Computed values

Within PET-OMat-S (machine-learned potential), cubic NbCo4Al [#216] is found to have a volume of the conventional unit cell of 292.5 Å³ and a number of formula units Z of 4.
orthorhombic V4AuGa [#65] was studied in HISS, where its volume of the conventional unit cell equals 167.9 Å³ and its number of atoms in the cell equals 12.
orthorhombic CTe2 [#72] was studied in HSE06+D3(BJ), where its volume of the conventional unit cell (Z = 4) equals 357.6 Å³.
rhombohedral Sc2O3 [#167] was studied in r²SCAN, where its volume of the conventional unit cell (hexagonal axes, Z = 6) equals 353.5 Å³.
Within GGA-PBE, orthorhombic AgAuSn8 [#21] is found to have a volume of the conventional unit cell of 537.7 Å³, a number of atoms in the cell of 20 and a volume per atom of 26.89 Å³.
monoclinic Sr2PbSnO6 [#14] was studied in r2SCANh, where its volume of the conventional unit cell (Z = 2) equals 276.7 Å³.
tetragonal Hf4CoNi3Ge4 [#121] was studied in r²SCAN, where its volume of the conventional unit cell (Z = 2) equals 365.8 Å³.
Within r²SCAN, Cu6InSn [P-6m2] is found to have a volume of the conventional unit cell of 111.7 Å³, a number of atoms in the cell of 8 and a volume per atom of 13.96 Å³.
Within HSE, In2Ga3P3S3 [Cm] is found to have a volume of the conventional unit cell (22 atoms) of 504.9 Å³.
tetragonal CaLa2GeN [#123] was studied in PET-MAD-S 1.6 (machine-learned potential), where its volume of the conventional unit cell (Z = 1) equals 120.4 Å³ and its volume per atom equals 24.07 Å³.
rhombohedral Ga3Se [#166] was studied in r²SCAN, where its volume of the conventional unit cell (hexagonal axes, Z = 3) equals 239.0 Å³ and its volume per atom equals 19.92 Å³.
Within r²SCAN, HfZrTa2W4C8 [P-1] is found to have a volume of the conventional unit cell (16 atoms) of 177.8 Å³ and a volume per atom of 11.11 Å³.
Within r²SCAN, SnGeS2 [P4/mmm] is found to have a volume of the conventional unit cell of 88.80 Å³ and a number of formula units Z of 1.
Within r²SCAN, tetragonal VIr2 [#141] is found to have a volume of the conventional unit cell (24 atoms) of 331.9 Å³.
Within r²SCAN, 1T-PtS2 is found to have a volume of the conventional unit cell of 61.20 Å³ and a number of formula units Z of 1.
monoclinic SnSi7 [#6] was studied in GFN1-xTB (tight binding), where its volume of the conventional unit cell (8 atoms) equals 183.7 Å³.